Calculated properties

Crystal; Space group; Functional; Result
CsC2AsH6Se2; C2/c, No. 15; r2SCAN; "effective mass of holes in a direction inclined at 4° to [10−1] 1.0 mₑ; hole effective mass along [010] 6.3 mₑ; effective mass of holes in a direction inclined at 5° to [101] 6.8 mₑ"
TiSeO3F2; P21/c, No. 14; r2SCAN+rVV10; "hole effective mass along [010] 3.2 mₑ; c-axis hole mass m_h,c 3.8 mₑ; hole effective mass along a* 4.4 mₑ"
Cs2GdYS4; P-3m1, No. 164; r2SCAN+rVV10; "basal-plane hole effective mass 1.0 mₑ; c-axis hole mass m_h,c 8.4 mₑ"
NaLi2NpBr8; P-1, No. 2; r2SCAN+rVV10; "hole mass m_h at 11° off the b-axis 2.8 mₑ; hole effective mass at 7 degrees from the direction perpendicular to the ab plane 13 mₑ; effective mass of holes at 14° to the bc-plane normal 20 mₑ"
BaAgScSeS2; Cmcm, No. 63; r2SCAN; "effective hole mass parallel to a 0.46 mₑ; c-axis hole mass m_h,c 0.85 mₑ; hole effective mass along [010] 4.0 mₑ"
CsAs3O8; C2/c, No. 15; r2SCAN; "effective mass of holes in a direction inclined at 9° to [10−1] 2.0 mₑ; hole effective mass along [010] 4.6 mₑ; effective mass of holes in a direction inclined at 2° to [101] 5.4 mₑ"
C28H22Cl4N2Pt; P-1; r2SCAN+rVV10; "hole mass 15° off the c-axis 2.8 mₑ; hole mass m_h at 15° off the b-axis 4.3 mₑ; effective mass of holes at 2° to the bc-plane normal 47 mₑ"
Fe9Ti3O16; P-1; r2SCAN+U; "effective mass of holes in a direction inclined at 9° to [111] 8.6 mₑ; effective mass of holes in a direction inclined at 13° to [11−1] 40 mₑ; m_h at 23° to [100] 47 mₑ"
RaSnF4; P4/nmm; r2SCAN+rVV10; basal-plane hole effective mass 1.6 mₑ
CaBi6V4O20; P-1, No. 2; r2SCAN; "effective mass of holes in a direction inclined at 11° to [101] 1.9 mₑ; effective mass of holes in a direction inclined at 19° to [11−1] 3.7 mₑ; effective mass of holes in a direction inclined at 22° to [011] 11 mₑ"
Ta3TeI4Br3; P3m1, No. 156; r2SCAN+rVV10; "basal-plane hole effective mass 7.8 mₑ; c-axis hole mass m_h,c 6.2 mₑ"
PrPmO2(O2); Cm, No. 8; r2SCAN; "hole effective mass along [010] 0.95 mₑ; effective mass of holes at 12° to the bc-plane normal 1.8 mₑ; hole mass 12° off the c-axis 4.2 mₑ"
Li5AlO4; Pmmn; r2SCAN; "hole effective mass along [010] 3.2 mₑ; effective hole mass parallel to a 4.5 mₑ; c-axis hole mass m_h,c 25 mₑ"
Li8NpTe6; R-3, No. 148; r2SCAN+rVV10; "basal-plane hole effective mass 3.3 mₑ; c-axis hole mass m_h,c 2.4 mₑ"
RbSn2VF8; P-1, No. 2; r2SCAN+U+rVV10; "effective mass of holes in a direction inclined at 21° to [111] 3.7 mₑ; hole mass 3° off the c-axis 4.9 mₑ; effective mass of holes in a direction inclined at 21° to [1−10] 38 mₑ"
La3YTi4O14; R-3m, No. 166; r2SCAN; "basal-plane hole effective mass 1.4 mₑ; c-axis hole mass m_h,c 1.4 mₑ"
NbHTeS; R3m; r2SCAN+rVV10; "basal-plane hole effective mass 0.65 mₑ; c-axis hole mass m_h,c 0.89 mₑ"
Cs2PbCd2Se4; C2/m, No. 12; r2SCAN+rVV10; "hole effective mass along [010] 0.71 mₑ; c-axis hole mass m_h,c 1.3 mₑ; hole effective mass along a* 5.2 mₑ"
CaLu2O4; Pnma; r2SCAN; "effective hole mass parallel to a 1.7 mₑ; c-axis hole mass m_h,c 3.5 mₑ; hole effective mass along [010] 4.4 mₑ"
Y2CS; R-3m, No. 166; r2SCAN; "basal-plane hole effective mass 0.49 mₑ; c-axis hole mass m_h,c 0.51 mₑ"
Na2Ca3Ta2O9; R32; r2SCAN; "basal-plane hole effective mass 6.1 mₑ; c-axis hole mass m_h,c 2.4 mₑ"
C14H17N5; P-1, No. 2; r2SCAN+rVV10; "effective mass of holes in a direction inclined at 19° to [110] 7.3 mₑ; effective mass of holes in a direction inclined at 10° to [1−10] 15 mₑ"
C12H12CuN2O2S; P-1, No. 2; r2SCAN+rVV10; "effective mass of holes in a direction inclined at 20° to [1−10] 20 mₑ; effective mass of holes in the [10−1] direction 26 mₑ"
LaAtBr2; P21/m, No. 11; r2SCAN+rVV10; "hole effective mass along a* 0.84 mₑ; hole effective mass along [010] 2.1 mₑ; c-axis hole mass m_h,c 3.4 mₑ"
BiF5; I4/m, No. 87; r2SCAN+rVV10; "basal-plane hole effective mass 9.2 mₑ; c-axis hole mass m_h,c 20 mₑ"
C28H24N8O10Zn; P-1, No. 2; r2SCAN+rVV10; "effective mass of holes in a direction inclined at 2° to [11−1] 8.8 mₑ; effective mass of holes in a direction inclined at 6° to [1−1−1] 28 mₑ"
Ba2ZnGe2O7; P-421m; r2SCAN; "basal-plane hole effective mass 5.0 mₑ; c-axis hole mass m_h,c 3.3 mₑ"
BaLaAgS3; Pnma, No. 62; r2SCAN+rVV10; "c-axis hole mass m_h,c 0.76 mₑ; hole effective mass along [010] 1.4 mₑ; effective hole mass parallel to a 2.0 mₑ"
Ba3InCl3F6; P63/m; r2SCAN; c-axis hole mass m_h,c 0.80 mₑ
Ga2CrNpO8; Cmmm; r2SCAN; "effective hole mass parallel to a 5.2 mₑ; hole effective mass along [010] 5.8 mₑ"
Sr2VS4; Pnn2, No. 34; r2SCAN+rVV10; "c-axis hole mass m_h,c 5.9 mₑ; effective hole mass parallel to a 7.3 mₑ; hole effective mass along [010] 15 mₑ"
ZrGeTe3Se; Cmc21, No. 36; r2SCAN+rVV10; "c-axis hole mass m_h,c 0.46 mₑ; hole effective mass along [010] 0.61 mₑ; effective hole mass parallel to a 0.98 mₑ"